Ca4H6BrCl in C2/m | r²SCAN | calculated lowest direct band-gap energy E$_{dir}$: 2.340 eV
AuZn2AlTe4 in I-42m, on the lattice of AgZn2AlTe4 | HSE | calculated lowest direct band-gap energy E$_{dir}$: 1.550 eV
TaPtGa in F-43m, +2% uniaxial strain along [110], other dimensions held | DD-RSH-CAM | calculated lowest direct band-gap energy E$_{dir}$: 1.063 eV
BiOF in R-3m, at 9 GPa | mTASK | calculated lowest direct band-gap energy E$_{dir}$: 4.800 eV [lab value: BiOF (P4/nmm) at ambient pressure: band gap 3.4 eV]
Rb$_{2}$PdH$_{4}$ (rubidium palladium hydride) in P4$_{2}$/mnm, tetragonal, (100)-oriented surface, 8.7 Å thick film | HSE | calculated lowest direct band-gap energy E$_{dir}$: 4.043 eV
Al$_{8}$Ga$_{2}$P$_{4}$Sb$_{5}$As in C2, monoclinic, (001) biaxial strain, ε = +2% | r²SCAN | calculated lowest direct band-gap energy E$_{dir}$: 0.966 eV
GaCuSTe in I2$_{1}$2$_{1}$2$_{1}$, orthorhombic, using the CuAlSTe cell parameters | r²SCAN | calculated lowest direct band-gap energy E$_{dir}$: 0.716 eV
Ga$_{3}$In$_{2}$As$_{2}$Sb$_{3}$ in R3m, rhombohedral | LC-ωPBE | calculated lowest direct band-gap energy E$_{dir}$: 3.977 eV
Cu$_{2}$GeS$_{2}$Se in Imm2, orthorhombic, (001) biaxial strain, ε = +1% | HSE (remark: doubtful) | calculated lowest direct band-gap energy E$_{dir}$: 0.695 eV
AlKSbH in R3m, rhombohedral, (0001) biaxial strain, ε = +2% | M06-2X | calculated lowest direct band-gap energy E$_{dir}$: 4.306 eV
Ge$_{4}$SeTe$_{3}$ in Pmc2$_{1}$, orthorhombic, (001) biaxial strain, ε = -1.5% | evGW0@r2SCAN (remark: doubtful: the gap is so narrow that the bands may be crossed or inverted) | calculated lowest direct band-gap energy E$_{dir}$: 0.312 eV
Ag$_{2}$Lu$_{2}$Sr$_{3}$O$_{5}$Se$_{2}$ in I4/mmm, tetragonal, using the Sr$_{3}$Sc$_{2}$Ag$_{2}$O$_{5}$Se$_{2}$ cell parameters | GGA-PBEsol | calculated lowest direct band-gap energy E$_{dir}$: 1.218 eV
yttrium orthoaluminate in P3m1, trigonal, -3% (0001) biaxial strain, out-of-plane dimension fixed | r²SCAN | calculated lowest direct band-gap energy E$_{dir}$: 4.359 eV
barium hexafluorosilicate in R-3m, rhombohedral, +2% uniaxial strain parallel to [0001] | r2SCAN+SOC | calculated lowest direct band-gap energy E$_{dir}$: 8.670 eV
MgCdZn$_{4}$Se$_{6}$ (magnesium cadmium zinc selenide) in P3m1, trigonal | GGA-PBEsol | calculated lowest direct band-gap energy E$_{dir}$: 0.916 eV
C3HClO3 in P21/c | evGW0@r2SCAN | calculated lowest direct band-gap energy E$_{dir}$: 8.218 eV
SnZn$_{2}$GeAs$_{4}$ in I-4, tetragonal, (100)-oriented surface, 14.4 Å thick film | r²SCAN | calculated lowest direct band-gap energy E$_{dir}$: 0.762 eV
MgV2O6 in C2/m, -2.4% uniaxial strain along [100] | r²SCAN (remark: doubtful: a label or description may not fit the structure that was computed) | calculated lowest direct band-gap energy E$_{dir}$: 3.103 eV
Zn$_{8}$Se$_{3}$Te$_{5}$ in P3m1, trigonal | HSE | calculated lowest direct band-gap energy E$_{dir}$: 1.501 eV | direction-averaged hole mass m$_{h}$ (harmonic mean): 0.302 m0
RbKCa$_{2}$P$_{2}$ (rubidium potassium calcium phosphide) in P4mm, tetragonal | r²SCAN | calculated lowest direct band-gap energy E$_{dir}$: 2.273 eV
zinc oxide in I4/m, tetragonal | HSE | calculated lowest direct band-gap energy E$_{dir}$: 2.809 eV [lab value: ZnO (wurtzite, P63mc): band gap 3.2 eV]
Y2CN2O2 in P-3m1, +2.25% shear strain between [11-20] and [1-100] | optB88-vdW | calculated lowest direct band-gap energy E$_{dir}$: 3.961 eV
C$_{6}$H$_{6}$BIO$_{2}$ in P-1, triclinic | rev-vdW-DF2 | calculated lowest direct band-gap energy E$_{dir}$: 3.375 eV
CaN$_{6}$ (calcium nitride) in Fddd, orthorhombic, using the SrN$_{6}$ cell parameters | HSE | calculated lowest direct band-gap energy E$_{dir}$: 4.641 eV
LuHI$_{2}$ in P6$_{3}$/mmc, hexagonal | HSE12s | calculated lowest direct band-gap energy E$_{dir}$: 4.079 eV | direction-averaged hole mass m$_{h}$ (harmonic mean): 1.175 m0
CdAu$_{2}$SiTe$_{4}$ in I-4, tetragonal, using the Au$_{2}$ZnSiTe$_{4}$ cell parameters | HSE | calculated lowest direct band-gap energy E$_{dir}$: 0.730 eV
Rb$_{3}$NbSe$_{4}$ (rubidium niobium selenide) in I-43m, cubic | TPSSh | calculated lowest direct band-gap energy E$_{dir}$: 2.560 eV
YGe$_{2}$TaO$_{8}$ in I-4m2, tetragonal | GGA-PBEsol | calculated lowest direct band-gap energy E$_{dir}$: 3.743 eV
PtI$_{2}$Br in C2/c, monoclinic, (001) biaxial strain, ε = -1% | HSE | calculated lowest direct band-gap energy E$_{dir}$: 1.058 eV
rhenium nitride tetrachloride in I4, tetragonal, at a pressure of 4 GPa | r2SCAN+rVV10 | calculated lowest direct band-gap energy E$_{dir}$: 1.205 eV
CuBiTe$_{2}$ (copper bismuth telluride) in I-42d, tetragonal | HSE | calculated lowest direct band-gap energy E$_{dir}$: 0.877 eV
CaGe$_{2}$O$_{5}$ in P-1, triclinic, (001) biaxial strain, ε = -0.75% | HSE | calculated lowest direct band-gap energy E$_{dir}$: 4.753 eV | energy difference ΔE with respect to the unstrained lattice: 1.279 meV atom⁻¹ | half-trace of the in-plane stress tensor (compression negative): -2.044 GPa